DFT results

The (101) surface of SrIr2Ge2 (space group I4/mmm) (ending in Ge over Ir) was studied in DFT-r2SCAN, where its outward displacement of the outermost Ge atoms relative to the slab centre equals 0.22 angstrom.
Rb3U3VS8 (rubidium uranium vanadium sulfide) (space group R-3m, #166) was studied in r²SCAN+rVV10, where its magnitude of m_s(U) with SOC equals 2.05 μB, its magnitude of m_s(V) with SOC equals 2.36 μB and its total spin magnetization with SOC equals 9.66 μB per formula unit.
Within DFT-PBEsol, YCuIn intermetallic (space group P-62m, #189) (remark: doubtful) is found to have a D(E) averaged from about 0.2 eV below to about 0.2 eV above E_F of 0.447 states/eV per atom.
Within r²SCAN+rVV10, CoPtSe4 (cobalt platinum selenide) (space group C2/m, #12) is found to have a shear modulus μ of 34.8 GPa, an E of 88.9 GPa, a Poisson's ratio of 0.28, a calculated density of 8.25 g/cm3, a bulk modulus (K) of 56.3 GPa and a universal anisotropy index A^U of 2.0.
Zr2Be2Zn intermetallic (space group Cmmm, #65) was studied in DFT-r2SCAN, where its unscreened intraband plasma energy equals 3.84 eV, its smallest eigenvalue of the unscreened plasma frequency tensor equals 3.72 eV, its energy of the lowest-lying plasmon equals 16.36 eV, its LSPR quality factor −ε′/ε″ (λ = 633 nm) equals 0.13, its absorptance averaged over the solar spectrum in the opaque limit equals 45 % and its fraction of daylight transmitted by a 10-nm-thick film equals 26 %.
Y3Cu3Sb4 (yttrium copper antimonide) (space group I-43d, #220) was studied in HSE06 with spin–orbit coupling, where its intrinsic Seebeck coefficient at 300 K with DOS scattering equals -801 μV/K, its intrinsic Seebeck coefficient at 600 K with DOS scattering equals -423 μV/K and its intrinsic Seebeck coefficient at 900 K with DOS scattering equals -285 μV/K.
Li7H5O (space group Cmcm, #63) was studied in r²SCAN shifted to the HSE06 gap, where its long-wavelength index of refraction equals 1.82, its ε_∞ equals 3.30, its index of refraction n for 589 nm light equals 1.87, its birefringence in the long-wavelength limit equals 0.017, its 589 nm birefringence equals 0.018 and its V-number equals 22.
Within r²SCAN+U, Na3Li3CoF8 (space group C2/m) is found to have an electron density-of-states effective mass of 32 m_e, an effective density of states at the conduction band edge at 300 K of 4.6e+21 per cm³, an energy offset of the next same-spin conduction band of 1.23 eV, a m_dh* of 31 m_e, a valence band effective density of states N_v at 300 K of 4.3e+21 per cm³ and a spacing between the uppermost valence band and the next one of like spin of 0.04 eV.
Cs2NaAlP2 (cesium sodium aluminum phosphide) (space group Ibam, #72) was studied in r²SCAN+rVV10, where its electron density-of-states effective mass equals 0.66 m_e, its effective density of states at the conduction band edge at 300 K equals 1.4e+19 per cm³, its energy of the next conduction band above the lowest one equals 0.52 eV, its hole mass equals 2.2 m_e, its m_dh* equals 3.7 m_e and its valence band effective density of states N_v at 300 K equals 1.8e+20 per cm³.
Within r²SCAN+rVV10 with HSE06 band edges, α-Mg3Sb2(10-11)/cubic Mg2Sn(111) is found to have a barrier height for holes going from Mg3Sb2 to Mg2Sn of -0.277 eV and a barrier height for electrons going from Mg2Sn to Mg3Sb2 of 0.199 eV.
Mg2NiO3 (magnesium nickel oxide) (space group P-3m1, #164) was studied in r²SCAN+U, where its Curie point equals 18 K, its magnetic transition temperature (MFA) equals 52 K, its Curie-Weiss temperature θ_CW equals 52 K and its bandwidth of the spin-wave dispersion equals 21 meV.
Within DFT-r2SCAN, Cs2HgPb intermetallic (space group Cmcm, #63) (remark: without LO-TO splitting) is found to have a highest optical phonon frequency at Γ of 133 cm^-1.